DFT results

InGa5Te4 (Cm) by r2SCAN => ρ 6.242 g/cm3, average nearest-neighbour interatomic distance 2.896 Å, length of lattice vector a 17.55 Å, unit-cell edge length b 4.139 Å, c-axis lattice parameter 7.202 Å, β angle of the conventional unit cell 97.89 deg
nickel tin arsenide Ni₅SnAs₂ (No. 71) by r2SCAN => ρ 8.70 g/cm3, E_hull (compound itself excluded from the hull) 34 meV/atom, cohesive energy 4.25 eV atom⁻¹, DOS at the Fermi level 0.64 per eV per atom
silver bismuth telluride AgBi₂Te₄ (No. 146) by r2SCAN+rVV10 => ρ 7.80 g/cm3, E_hull (compound itself excluded from the hull) 28 meV/atom, cohesive energy 2.79 eV atom⁻¹
calcium scandium tantalum oxide Ca₂ScTaO₆ (No. 123) by r2SCAN => ρ 5.161 g/cm3, average nearest-neighbour interatomic distance 2.107 Å, length of lattice vector a 4.000 Å, c-axis lattice parameter 8.085 Å, mean bond length between the Ca site and its 12 nearest neighbours 2.854 Å
amorphous Ge₂₆Si₂₃Te₅₁ by r2SCAN+rVV10 (remark: a learned potential made the glass) => mass density 4.75 g/cm3
Pr2Cd3Sb4 (Pm), no spin by r2SCAN+rVV10 => ρ 6.58 g/cm3, DOS at the Fermi level 0.014 per eV per atom
calcium manganese iron oxide Ca₅Mn₄FeO₁₀ (No. 12) by r2SCAN+U => ρ 4.34 g/cm3, E_hull (compound itself excluded from the hull) 30 meV/atom
AlSiO₂N (No. 9) by r2SCAN => ρ 2.66 g/cm3, cohesive energy 6.24 eV atom⁻¹
Mg3Hg3S4Se2 (P3m1) by PBEsol => ρ 5.282 g/cm3, average nearest-neighbour interatomic distance 2.520 Å, length of lattice vector a 4.158 Å, c-axis lattice parameter 20.18 Å, mean bond length between the Hg site and its 4 nearest neighbours 2.567 Å
ScSbS3 (P21/m) by r2SCAN+D4 => ρ 3.74 g/cm3, E_hull (compound itself excluded from the hull) 48 meV/atom
Ni2SbAs (P-6m2) by r2SCAN => ρ 8.33 g/cm3, E_hull (compound itself excluded from the hull) 36 meV/atom, cohesive energy 3.92 eV atom⁻¹, DOS at the Fermi level 0.43 per eV per atom
intermetallic FePtAuCu (No. 119) by PBEsol => ρ 15.34 g/cm3, average nearest-neighbour interatomic distance 2.669 Å, length of lattice vector a 3.893 Å, c-axis lattice parameter 7.308 Å, mean bond length between the Au site and its 12 nearest neighbours 2.697 Å